First-principles data

formula & space group & method & aggregate compressional wave velocity VP [km/s] & S-wave velocity of the polycrystalline material [km/s] & Debye temperature (elastic) [K] \\
\hline
cubic Pb7SnS8 & Fm-3m & MACE-MPA-0 (machine-learned potential) & 3.448 & 1.877 & 207.8 \\
cubic Ir3Ge & Pm-3m & SevenNet-l3i5 (machine-learned potential) & 4.866 & 2.160 & 296.6 \\
cubic VOsSb & F-43m & PET-OMat-S (machine-learned potential) & 4.054 & 1.528 & 194.2 \\
half-Heusler TaIrSn & - & PET-OMAD-S (machine-learned potential) & 4.505 & 2.117 & 263.4 \\